DFT results

HSE06+D3(BJ) gives ordered PtTe0.25S0.75Se (Cm, No. 8) (remark: doubtful: it relaxed to a cell whose proportions differ from the given one's by over 8%) a V/N of 18.9 Å³/atom. r²SCAN+rVV10 gives P42/nmc HfO2(001) grown on P63/mmc BN(0001) a work of separation (WoS) of 0.33 J m⁻², a shortest nearest-neighbour distance across the interface of 2.92 Å and an interface dipole barrier of 0.14 eV. r²SCAN+rVV10 predicts that Y4AgTeSe2 (P2/m, No. 10) has an average net Bader charge per Ag atom of -1.86 e, an average net Bader charge per Y atom of 1.67 e, an average net Bader charge per Te atom of -1.57 e and an average net Bader charge per Se atom of -1.63 e. r2SCAN predicts that LaY2Ni2B2N3 (I4/mmm, No. 139) has a number of 5d electrons per lanthanum atom in filled states of 1.6, a barycentre of the filled part of the La 5d band referenced to the Fermi energy of -3.03 eV, a number of 4f electrons per lanthanum atom in filled states of 0.2, a barycentre of the filled part of the La 4f band referenced to the Fermi energy of -2.26 eV, a number of 4d electrons per yttrium atom in filled states of 1.6 and a barycentre of the filled part of the Y 4d band referenced to the Fermi energy of -3.39 eV. r2SCAN predicts that a (001)-oriented surface of Zr6Pd2Hg (I4/mmm, No. 139) has a WF of 3.96 eV. r2SCAN predicts that Cu4HfSe4 (I-42m, No. 121) has an effective mass of holes in the a–b plane of 1.2 m_e and a hole effective mass along c of 1.6 m_e. r2SCAN predicts that Mg5Ga6 (Cmmm) has a heat of formation of -0.14 eV atom⁻¹. r²SCAN with HSE06 band edges predicts that a P vacancy defect in cadmium silicon diphosphide chalcopyrite (in the growth that favours it most) (remark: further charges may be stable) has a defect formation energy at the valence band maximum (q = +3) of 1.09 eV, a defect formation energy at the valence band maximum (q = +2) of 1.36 eV, a defect formation energy at the valence band maximum (q = +1) of 1.60 eV, a defect formation energy at the valence band maximum (q = 0) of 2.43 eV, a defect formation energy at the valence band maximum (q = -1) of 3.50 eV and a defect formation energy at the valence band maximum (q = -2) of 5.61 eV. r²SCAN+U gives LaCrO4 (lanthanum chromate(V)) (I41/amd, No. 141) a number of 2p electrons per oxygen atom in filled states of 4.7 and an O 2p-band center vs. VBM (occupied states) of -3.99 eV. r²SCAN+rVV10 gives amorphous 80TeO2–15Li2O–5Nb2O5 (mol%) (remark: a learned potential made the glass; this method failed its lab check; its conductivities tend to be low) an Allen-Feldman thermal conductivity at 300 K of 0.548 W/mK and a thermal diffusivity (300 K) of 0.257 mm²/s. r²SCAN+rVV10 predicts that Pnnm InS(010) grown on P-4m2 InGaAs2(100) [zincblende (110)] has a work of separation (WoS) of 1.04 J m⁻², a shortest nearest-neighbour distance across the interface of 2.29 Å and an interface dipole barrier of 0.91 eV. r2SCAN gives Mg3Pd2Au3 (Pmmm, No. 47) a maximum ρλ over the transport axes of 13.1 ×10⁻¹⁶ Ω m². SCAN gives Pd2Si (dipalladium silicide) (P63/mmc, No. 194) a calculated band gap of 0.00 eV. When Pd2Si (P-62m) is measured, the band gap is 0 eV (a metal, no gap). r²SCAN+rVV10 predicts that Pna21 BiInO3(100) grown on F-43m ZnSe(110) has a work of separation (WoS) of 0.93 J m⁻², a shortest nearest-neighbour distance across the interface of 1.98 Å and an interface dipole barrier of -1.06 eV. r2SCAN gives RbLi2Ga2(BO3)3 (P2/c, No. 13) (at 600 K) an isochoric heat capacity per unit volume of 3.02 MJ/(m³ K). TASK gives the (100) surface of HfAgGe2 (P4/nmm) (7.7 Å film) a WF of 4.29 eV. EAM (force field) gives Ag7Al3 (Pmm2, No. 25) (remark: without LO-TO splitting) a maximum zone-center phonon frequency (no LO-TO splitting) of 260 cm-1. r²SCAN+U predicts that NiHfTeO6 (P-31c, No. 163) has an elastic stiffness constant C11 of 297 GPa, an elastic stiffness constant C12 of 151 GPa, an elastic stiffness constant C13 of 74.6 GPa, an elastic stiffness constant C33 of 170 GPa, an elastic stiffness constant C44 of 54.0 GPa and an elastic stiffness constant C15 of -13.9 GPa. vdW-DF predicts that RuPtZnAl (F-43m) has a lowest optical phonon frequency at Γ (imaginary shown as negative) of 149.2 cm-1. r²SCAN+SOC predicts that mobile holes (h⁺) in Pd(AsF6)2 (P-1, No. 2) (remark: The undoped crystal's own electrons and holes change the coefficient by 10 μV/K or more up to 10¹⁹ per cm³ at 600 K and up to 10²⁰ at 900 K, and the second set's often at heavier doping and lower temperature too. Those values, of which some even have their sign reversed, hang on the gap, and on giving electrons and holes the same relaxation time. r2SCAN usually makes a gap too narrow. HSE06 gives these bands a gap of 2.97 eV; The holes are so heavy that they may hop rather than move in bands, which the calculation assumes) has a thermopower at 300 K for a doping level of 1e+18 cm⁻³ of 799 μV/K, a thermopower at 300 K for a doping level of 1e+19 cm⁻³ of 600 μV/K, a thermopower at 300 K for a doping level of 1e+20 cm⁻³ of 401 μV/K and a thermopower at 300 K for a doping level of 1e+21 cm⁻³ of 196 μV/K. PET-OMat-S+D3(BJ) (machine-learned potential) gives CsBr2 (C2/m, No. 12) a V/N of 46.3 Å³/atom. r2SCAN gives the La 3d core level of BaLa2O4 (Pnma, No. 62) (reference: fcc lanthanum, in space group 225) an initial-state CLS of -3.89 eV. r²SCAN+SOC predicts that NaRh(CO3)2 (R-3) has a SOC-induced valence-band spin splitting of 0.00 meV, a valence-band linear Rashba/Dresselhaus spin-splitting coefficient of 0.00 eV Å, a spin-splitting energy ΔE (CB) of 0.00 meV and a k-linear conduction-band spin-splitting coefficient of 0.00 eV Å. r²SCAN shifted to the HSE06 gap gives Na3Sc3ZrS8 (R-3m, No. 166) a refractive index extrapolated to infinite wavelength of 2.40, an optical dielectric constant of 5.77, a n at 589 nm of 2.60, an optical anisotropy Δn in the long-wavelength limit of 0.229, a birefringence (λ = 589 nm) of 0.329 and a lowest photon energy with direct absorption coefficient α_dir ≥ 1 μm⁻¹ of 2.64 eV.